CdNiCl4 (I-4), on the lattice of CdZnCl4 by PBEsol -> density of states within about 0.2 eV of the Fermi energy 1.097 states/eV per atom, spin polarisation near the Fermi level -100 %, largest atomic spin magnetic moment 1.418 μB
double perovskite CuBiCs₂Br₆ by r²SCAN -> calculated density 5.00 g/cm3, energy relative to competing phases 19 meV per atom, cohesive energy 2.82 eV atom⁻¹
orthorhombic Pb₂K₂TeSe₂ (Fdd2) by r2SCAN+rVV10 -> magnetization M 0.00 μ_B/atom
Li3In3Mo2O12 (R3), start: r²SCAN by GW (G₀W₀@r2SCAN) -> theoretical bandgap energy 3.75 eV